First-principles data

Compound, Space group, Method, Result
La₂CoSnO₆, P2₁/c, r2SCAN+U+rVV10, unit cell volume (Z = 2) 260.2 Å³
Th₂Ta₃Si₄, P2₁/c, r2SCAN, conventional cell volume 341.1 Å³; number of atoms in the cell 18
Cs₂SnCl₃Br, I4mm, PBEsol, conventional cell volume (14 atoms) 527.6 Å³
Ca₄Ni₃Bi₈, P-4m2, r2SCAN+rVV10, cell volume 394.6 Å³; number of atoms in the cell 15